DFT results

AlNb3(AsO4)6 in R3, No. 146 | r2SCAN | frequency of the strongest Raman-active phonon 815 cm⁻¹ | percentage share of the strongest Raman line in the spectrum's area 13 | scattering efficiency of the strongest Raman line 110 ×10⁻⁹ per cm per sr | total Raman scattering efficiency S 860 ×10⁻⁹ per cm per sr | average electronic permittivity εel 3.39
IrSbTe in P213, No. 198 | r2SCAN | frequency of the strongest Raman-active phonon 183 cm⁻¹ | percentage share of the strongest Raman line in the spectrum's area 81 | scattering efficiency of the strongest Raman line 11000 ×10⁻⁹ per cm per sr | total Raman scattering efficiency S 13000 ×10⁻⁹ per cm per sr | average electronic permittivity εel 17.83
diindium trisulfide (In2S3) in Imm2, No. 44 | r²SCAN+rVV10 and r²SCAN | frequency of the strongest Raman-active phonon 208 cm⁻¹ | percentage share of the strongest Raman line in the spectrum's area 63 | scattering efficiency of the strongest Raman line 3000 ×10⁻⁹ per cm per sr | total Raman scattering efficiency S 4700 ×10⁻⁹ per cm per sr | average electronic permittivity εel 5.61 [experiment: In2S3 (β, I41/amd): electronic permittivity = 6.5 (300 K, n-type)]
Cd3ZnS4 in P-43m | r2SCAN | frequency of the strongest Raman-active phonon 68 cm⁻¹ | percentage share of the strongest Raman line in the spectrum's area 40 | scattering efficiency of the strongest Raman line 150 ×10⁻⁹ per cm per sr | total Raman scattering efficiency S 370 ×10⁻⁹ per cm per sr | average electronic permittivity εel 5.51
CaLa2Se4 in I-42d, No. 122 | r²SCAN+rVV10 and r²SCAN | frequency of the strongest Raman-active phonon 110 cm⁻¹ | percentage share of the strongest Raman line in the spectrum's area 35 | scattering efficiency of the strongest Raman line 820 ×10⁻⁹ per cm per sr | total Raman scattering efficiency S 2400 ×10⁻⁹ per cm per sr | average electronic permittivity εel 7.65
SrPdTeO6 in P312, No. 149 | r2SCAN | frequency of the strongest Raman-active phonon 587 cm⁻¹ | percentage share of the strongest Raman line in the spectrum's area 42 | scattering efficiency of the strongest Raman line 1000 ×10⁻⁹ per cm per sr | total Raman scattering efficiency S 2400 ×10⁻⁹ per cm per sr | average electronic permittivity εel 4.46
Mg2CdZn2S5 in I-4m2, No. 119 | r2SCAN | frequency of the strongest Raman-active phonon 90 cm⁻¹ | percentage share of the strongest Raman line in the spectrum's area 59 | scattering efficiency of the strongest Raman line 87 ×10⁻⁹ per cm per sr | total Raman scattering efficiency S 150 ×10⁻⁹ per cm per sr | average electronic permittivity εel 4.70
CdZnSe2 in P3m1, No. 156 | r²SCAN+rVV10 and r²SCAN | frequency of the strongest Raman-active phonon 151 cm⁻¹ | percentage share of the strongest Raman line in the spectrum's area 64 | scattering efficiency of the strongest Raman line 180 ×10⁻⁹ per cm per sr | total Raman scattering efficiency S 280 ×10⁻⁹ per cm per sr | average electronic permittivity εel 6.40
ZnGeSe2 in P3m1 | r²SCAN+rVV10 and r²SCAN | frequency of the strongest Raman-active phonon 52 cm⁻¹ | percentage share of the strongest Raman line in the spectrum's area 69 | scattering efficiency of the strongest Raman line 30000 ×10⁻⁹ per cm per sr | total Raman scattering efficiency S 44000 ×10⁻⁹ per cm per sr | average electronic permittivity εel 10.62